Calculated properties

Within LDA+SOC, CoRhPtNi intermetallic (Pmmm) (remark: another spin order may be lower) is found to have a magnetic moment of 3.09 μB/formula unit. Ca2Pd2Ga (C2/c) was studied in r²SCAN, where its magnetic moment equals 0.00 μB/formula unit.